First-principles data

r²SCAN+rVV10 predicts that monoclinic O7 Ru1 Si2 (P2) has a maximum on-site magnetic moment of 0.69 μ_B, a net magnetization of 0.00 T and an absolute spin polarisation at the Fermi level of 0.00 %.
DFT-r2SCAN predicts that orthorhombic Sc1 Y3 Zn1 (Cmcm) has a relative change in magnetic moment per unit volumetric strain, (dM/M)/(dV/V) of 1.03 and a modulus of hydrostatic compression of 49.5 GPa.
DFT-HSE06 predicts that Ag10PtAu (Fmmm) has an atomic volume of 17.4 A^3/atom.
DFT-r2SCAN gives orthorhombic Pd1 Sr2 (Pnma) a formation energy of -0.41 eV/atom.
r²SCAN+D3(BJ) gives trigonal S7 Se1 Sn3 Zr1 (P3m1) ([11-20], [1-100] shear strain component = +1.12%) a frequency of the lowest Γ-point optical mode (negative values denote imaginary frequencies) of 18.06 cm⁻¹.
DFT-r2SCAN gives the (001) face of monoclinic C2 Ti2 V1 (C2/m) (top layer V, then TiC) a direction-averaged surface stress (tensile positive) of 1.1 N/m.
r²SCAN+rVV10 predicts that orthorhombic Cs1 K3 Te2 (Pmc2$_{1}$) has a formation energy of -1.23 eV/atom.
OFR2 gives tetragonal Co5 Cr2 Ni1 S8 (I-4m2) a calculated band gap of 0.00 eV.
r²SCAN+U predicts that monoclinic Cu1 Fe2 O14 P4 (P2$_{1}$/c) has a V$_{zz}$ at the Cu nucleus of -9.42 ×10²¹ V/m², an EFG asymmetry (Cu) of 0.08, an abs(C$_{Q}$) for Cu of 50.1 MHz, a Cu NQR frequency ν$_{NQR}$ (highest line) of 25.1 MHz, a V$_{zz}$ at the Fe nucleus of 2.39 ×10²¹ V/m² and an EFG asymmetry (Fe) of 0.66.
r²SCAN shifted to the HSE06 gap gives RbBaScSi3O9 (P21/c) a threshold energy for direct absorption of 1 per micrometer of 6.98 eV, a calculated absorption threshold measured from the band-gap energy of 0.48 eV, a threshold energy for direct absorption of 10 per micrometer of 7.31 eV, a direct optical absorption coefficient α at λ = 589 nm of 0.00 per μm and a theoretical maximum power conversion efficiency of a 0.5 μm thick solar cell from direct absorption of 0.0 %.
r²SCAN+rVV10 predicts that tetragonal As1 Br3 Ca1 Eu2 (P4/mmm) has a solar absorptance α$_{s}$ (opaque) of 82 %, a fraction of daylight transmitted by a 10-nm-thick film of 72 %, a width of the hyperbolic region of 0.00 eV and a mean imaginary part of the interband dielectric function from 800 to 2500 nm of 2.7.
optPBE-vdW predicts that ZrTa2C (Cmmm) (+2% biaxial strain in the (001) plane, other dimensions held) has a frequency of the lowest Γ-point optical mode (negative values denote imaginary frequencies) of 104.5 cm⁻¹.
r²SCAN+U shifted to the HSE06 gap predicts that tetragonal Cu1 Ni1 O6 Te1 (P4$_{2}$nm) has a refractive index in the long-wavelength limit of 3.12, a clamped-ion dielectric permittivity ε(∞) of 9.71, a RI at 589 nm of 4.55, a static electronic birefringence of 0.337, a birefringence at 589 nm of 0.675 and a threshold energy for direct absorption of 1 per micrometer of 1.50 eV.
DFT-r2SCAN predicts that the (11-1) surface of PbBiO(AsO4) (C2/m) (ending in Pb over O, from the bulk band edges) has an E$_{vac}$ − E$_{CBM}$ of 2.16 eV.
DFT-r2SCAN predicts that hexagonal Sn4 Th5 (P6$_{3}$/mcm) has an Im ε$_{inter}$ at ħω = 0.5 eV of 50, an Im ε$_{inter}$ at ħω = 0.75 eV of 46, an Im ε$_{inter}$ at ħω = 1 eV of 33, an Im ε$_{inter}$ at ħω = 1.25 eV of 32, an Im ε$_{inter}$ at ħω = 1.5 eV of 28 and an Im ε$_{inter}$ at ħω = 2 eV of 23.
DFT-r2SCAN predicts that Sc4AuSnN2 (P-6m2) has a mean net atomic charge of Sc from Bader analysis of 1.64 e, a mean net atomic charge of Au from Bader analysis of -1.48 e, a mean net atomic charge of Sn from Bader analysis of -1.10 e and a mean net atomic charge of N from Bader analysis of -2.00 e.
r²SCAN+rVV10 predicts that a film of rhombohedral Ge$_{4}$As$_{2}$Te$_{7}$ (0001) on tetragonal LaOF (101) has an ideal work of separation (W$_{sep}$) of 0.38 J m⁻², a shortest interatomic distance across the interface of 3.30 Å and an interfacial dipole of 0.10 eV.
DFT-r2SCAN predicts that trigonal Al2 Cu3 Fe1 Hf2 (P3m1) has a magnetization M of 0.00 Bohr magnetons per atom.
r²SCAN+rVV10 gives the (101) surface of BaMn2Bi2 (I4/mmm) (ending in Bi over Mn) a direction-averaged surface stress (tensile positive) of 0.0 N/m.
r²SCAN with HSE06 band edges gives Mg$_\text{Li}$ in tetragonal Cu1 Li1 O1 (I4/mmm) (at the chemical potential limit most favorable to the defect) a midgap formation energy of 1.91 eV.
DFT-r2SCAN predicts that triclinic Ga4 Se3 Te3 (P1) (under an applied pressure of 2 GPa) has a total (electronic + ionic) dielectric constant of 11.7.
PET-MAD-S 1.6 (machine-learned potential) predicts that the (010) face of monoclinic Au2 Rh1 Sr8 (C2/m) (film 9.6 angstroms in thickness) has an E$_{surf}$ of 0.43 J m⁻².
DFT-r2SCAN gives monoclinic As6 Y5 Zr1 (C2/m) an Im ε$_{inter}$ at ħω = 0.5 eV of 2.9, an Im ε$_{inter}$ at ħω = 0.75 eV of 1.0, an Im ε$_{inter}$ at ħω = 1 eV of 2.7, an Im ε$_{inter}$ at ħω = 1.25 eV of 6.6, an Im ε$_{inter}$ at ħω = 1.5 eV of 6.9 and an Im ε$_{inter}$ at ħω = 2 eV of 11.
DFT-r2SCAN predicts that cubic TbB$_{12}$ (terbium dodecaboride) (Fm-3m) has a ⟨V$_{Bader}$⟩(Tb) of 13.5 Å3 and a ⟨V$_{Bader}$⟩(B) of 7.7 Å3.
DFT-r2SCAN predicts that orthorhombic Sc1 Zn1 Zr6 (Amm2) has a theoretical density of 6.11 g cm⁻³.
DFT-r2SCAN gives orthorhombic Mo1 Nb3 Ta2 (Cmmm) a shortest Nb–Mo bond length of 2.79 Å and a shortest Ta–Nb bond length of 2.82 Å.
r²SCAN + spin-orbit coupling predicts that tetragonal Ba2 Ca2 S1 Sb2 (I4/mmm) (remark: The undoped crystal's own electrons and holes change the coefficient by 10 μV/K or more up to 10¹⁸ per cm³ at 900 K, and the second set's often at heavier doping and lower temperature too. Those values hang on the gap, and on giving electrons and holes the same relaxation time. r2SCAN usually makes a gap too narrow. HSE06 gives these bands a gap of 0.88 eV) has a carrier concentration n = p in the undoped material at 600 K of 3.2e+16 cm^-3 and a carrier concentration n = p in the undoped material at 900 K of 6.9e+17 cm^-3.
r²SCAN + spin-orbit coupling predicts that conduction-band electrons in tetragonal Ba1 La2 O5 Pt1 (P4/mbm) has a thermopower at 600 K for a doping level of 1e+18 cm⁻³ of -610 μV K⁻¹, a thermopower at 600 K for a doping level of 1e+19 cm⁻³ of -413 μV K⁻¹, a thermopower at 600 K for a doping level of 1e+20 cm⁻³ of -222 μV K⁻¹ and a thermopower at 600 K for a doping level of 1e+21 cm⁻³ of -77 μV K⁻¹.
DFT (LDA) gives Pb$_\text{Sr}$ (10-fold site) in tetragonal Sr$_{3}$SiO$_{5}$ (strontium oxyorthosilicate) (I4/mcm) (1-in-12 replacement) (remark: doubtful: it includes the strain energy of another functional's geometry) an energy of substitution of 4.18 eV.
DFT-r2SCAN predicts that monoclinic Ga1 P2 S3 Sc6 (C2/m) has a mean imaginary part of the interband dielectric function from 800 to 2500 nm of 17.
rVV10 gives 3R-molybdenum(IV) selenide (-3% axial strain in the [11-20] direction) a frequency of the lowest Γ-point optical mode (negative values denote imaginary frequencies) of 157.8 cm⁻¹.
DFT-HSE06 gives tetragonal Gd1 O8 P2 Tl1 (I-4m2) a calculated E$_{g}$^dir of 3.43 eV and a calculated E$_{gap}$ with SO coupling of 3.45 eV.